With r²SCAN+rVV10, we obtain for BaZrS₃ (space group Pm3̄m, No. 221) a cell volume (Z = 1) of 126.1 Å³.
Calculations on Co₉CuPd₂ (space group Immm, No. 71) with r2SCAN yield a unit-cell volume of 281.1 Å³ and a number of atoms in the cell of 24.
Calculations on Ta₇C (space group C2/m, No. 12) with r2SCAN yield a unit cell volume (Z = 2) of 267.4 Å³.
Calculations on Fe4WTeO12 (space group Cmmm) with PET-OMat-S (machine-learned potential) yield a volume of the unit cell (Z = 2) of 404.3 Å³.
Calculations on GdZn₂Al (space group R3̄m, No. 166) with PBE+U yield a volume of the conventional unit cell (hexagonal axes, Z = 9) of 704.2 Å³ and a volume per atom of 19.56 Å³.
With PBEsol, we obtain for CuAlF₅ (space group Immm, No. 71) a unit cell volume (Z = 2) of 162.0 Å³.
With optB88-vdW, we obtain for Sr₂ZrRuO₆ (space group P4/mbm, No. 127) a unit cell volume of 263.1 Å³ and a number of atoms in the cell of 20.
With HSE06, we obtain for YNbO₄ (space group Cmmm, No. 65) a cell volume (Z = 2) of 157.7 Å³.
Calculations on Cs₃KAg₂As₂ (space group Pm, No. 6) with PET-MAD-S 1.6+D3(BJ) (machine-learned potential) yield a cell volume V of 272.5 Å³ and a number of atoms in the cell of 8.
With r2SCAN, we obtain for Ti(CO₃)₂ (space group P3̄, No. 147) a volume of the unit cell (9 atoms) of 98.91 Å³.
With PBEsol, we obtain for MgFePd₆ (space group Cmcm, No. 63) a cell volume (32 atoms) of 460.9 Å³.
With r2SCAN, we obtain for CdNb₂O₆ (space group Amm2, No. 38) a cell volume V (18 atoms) of 352.5 Å³.
Calculations on Hf7ZrSi8 (space group Cm) with PBEsol yield a unit-cell volume of 536.2 Å³ and a number of formula units Z of 2.
Calculations on Sr₄MgZnSb₂As₂ (space group Cm, No. 8) with r2SCAN yield a cell volume of 613.5 Å³ and a number of formula units Z of 2.
With r2SCAN, we obtain for Mn₄Pt (space group C2/m, No. 12) a cell volume of 146.2 Å³ and a number of formula units Z of 2.
Calculations on SbP (space group R3m, No. 160) with rVV10 yield a cell volume V (hexagonal axes) of 151.3 Å³ and a number of formula units Z of 3.
Calculations on ScHgGaAl (space group Pmmm, No. 47) with HSE06 yield a volume of the unit cell (4 atoms) of 74.04 Å³.
Calculations on Si₃C₅ (space group P4̄3m, No. 215) with r2SCAN yield a unit cell volume of 73.52 Å³ and a number of atoms in the cell of 8.
Calculations on BiSbSe₂Te (space group P2/m, No. 10) with LDA yield a unit-cell volume (Z = 2) of 287.9 Å³.
Calculations on Ca₃FeNb₂O₉ (space group P3̄m1, No. 164) with PBEsol yield a unit cell volume (Z = 1) of 183.7 Å³ and a volume per atom of 12.25 Å³.
With PBEsol, we obtain for CaTi₂O₄ (space group Cmcm, No. 63) a conventional cell volume of 293.7 Å³, a number of formula units Z of 4 and a volume per atom of 10.49 Å³.
Calculations on Rh₃Cu₂Ag₂ (space group Amm2, No. 38) with PET-OMat-S (machine-learned potential) yield a cell volume (28 atoms) of 407.7 Å³.
Calculations on MoCu (space group P4/mmm, No. 123) with MACE-MPA-0 (machine-learned potential) yield a volume of the conventional unit cell (2 atoms) of 27.79 Å³ and a volume per atom of 13.90 Å³.
Calculations on HfCuGaAl (space group Pmmm, No. 47) with N12 yield a volume of the unit cell (4 atoms) of 62.04 Å³.